monoclinic TiZrSb₂ (P2₁) by PET-OMat-S (machine-learned potential) → unit-cell volume 171.8 Å³, number of formula units Z 2, volume per atom 21.48 Å³
orthorhombic rubidium trisulfide (Cmc2₁) by DFT-PBE → unit cell volume (20 atoms) 643.2 Å³
AgBiTeSe (Pnma) by r2SCAN+rVV10 → unit-cell volume (Z = 4) 483.8 Å³
monoclinic FeMn₅ (Cm) by DFT (r2SCAN) → unit cell volume 123.6 Å³, number of formula units Z 2
monoclinic copper(II) stannate (P2₁) by r2SCAN+rVV10 → unit cell volume (Z = 16) 896.0 Å³
orthorhombic Pd₃S (Cmcm) by DFT (r2SCAN) → cell volume V (16 atoms) 252.5 Å³
tetragonal CoMo₃ (P4/mmm) by vdW-DF-C09 → cell volume (4 atoms) 57.18 Å³
Ir2S3 (Pbcn) by DFT (r2SCAN) → volume of the conventional unit cell 315.8 Å³, number of formula units Z 4
VTcF7 (P4/m) by r2SCAN+U → cell volume (18 atoms) 316.1 Å³
Cd3SSeTe (Imm2) by DFT-PBEsol → unit-cell volume 346.8 Å³, number of formula units Z 2, volume per atom 28.90 Å³
monoclinic ZnBiNaO₄ (Pc) by DFT (r2SCAN) → volume of the conventional unit cell 199.9 Å³, number of formula units Z 2
tetragonal ordered W₀.₅Mo₀.₅Rh (I4/mmm) by LAK → volume of the unit cell (8 atoms) 121.4 Å³